Q: What does r²SCAN give for wurtzite lithium iodide (shear strain of +1.5% between the [11-20] and [0001] directions) (remark: doubtful)?
A: The mean distance to the nearest neighbour is 2.762 Å and the shortest distance from I to its first shell of neighbours is 2.762 Å.

Q: What does GGA-PBEsol give for rock salt lanthanum antimonide (ε_biax = -3% in the (001) plane, all other strains zero)?
A: The mean distance to the nearest neighbour is 3.130 Å, the shortest distance from La to its first shell of neighbours is 3.130 Å and the longest distance from La to its first shell of neighbours is 3.226 Å.